Computed values

Crystal & Symmetry & Functional & Result \\
\hline
tetragonal MoPt8W & P4/m, tetragonal & OFR2 & volume of the unit cell (10 atoms) 150.5 Å³ \\
trigonal BaGaGeH & P3m1, trigonal & DFT (LDA) & unit cell volume 80.11 Å³; number of formula units Z 1 \\
tetragonal CoNi2P8Zr4 & P-4m2, tetragonal & DFT-PBE & unit cell volume (Z = 1) 228.0 Å³; volume per atom 15.20 Å³ \\
orthorhombic Ba2S5ZnZr & Cmc21, orthorhombic & r2SCAN+rVV10 & volume of the conventional unit cell 890.3 Å³; number of formula units Z 4 \\
orthorhombic GaInN5Sc3 & Imm2, orthorhombic & rMS-RPBEl & unit-cell volume 232.0 Å³; number of atoms in the cell 20 \\
orthorhombic GaN4TaZn2 & Pmn21, orthorhombic & DFT (r2SCAN) & unit cell volume 195.5 Å³; number of formula units Z 2 \\
Cu2ZnGeTe2S2 & P1 & r2SCAN+rVV10 & unit-cell volume (8 atoms) 177.8 Å³; volume per atom 22.23 Å³ \\
monoclinic Br5LiNpRb & C2/c, monoclinic & r2SCAN+U & volume of the unit cell 1193 Å³; number of formula units Z 4; volume per atom 37.29 Å³ \\